DFT results

## AlO$_{6}$Sc$_{3}$ [No. 148]
a search for hops corrected in HSE06 (with a learned potential, which alone relaxed some or all structures) results
copper interstitial migration energy along the most favorable pathway (HSE06): 1.373 eV

## CeThO4 [I41/amd], ion: Cu, by: interstitial, directions: 1
a search for hops corrected in HSE06 (with a learned potential, which alone relaxed some or all structures) results
copper interstitial migration energy along the most favorable pathway (HSE06): 1.75 eV